With DFT (r2SCAN), we obtain for tetragonal La2Ni4P3 (#119) a Vzz(La) of 7.24 ×10²¹ V/m², a η of the EFG at La of 0.43, a La quadrupolar coupling constant CQ (absolute value) of 36.1 MHz and a highest nuclear quadrupole resonance frequency of lanthanum of 7.58 MHz.
With r2SCAN+rVV10, we obtain for CsReCl6 (C2/c) a Vzz(Cs) of -1.73 ×10²¹ V/m², a η of the EFG at Cs of 0.00, a Cs quadrupolar coupling constant CQ (absolute value) of 0.143 MHz, a highest nuclear quadrupole resonance frequency of cesium of 0.031 MHz, a Vzz(Re) of 11.4 ×10²¹ V/m² and a η of the EFG at Re of 0.41.
With DFT (r2SCAN), we obtain for orthorhombic CsU2O4F5 (#63) a Vzz(Cs) of 2.75 ×10²¹ V/m², a η of the EFG at Cs of 0.18, a Cs quadrupolar coupling constant CQ (absolute value) of 0.228 MHz and a highest nuclear quadrupole resonance frequency of cesium of 0.049 MHz.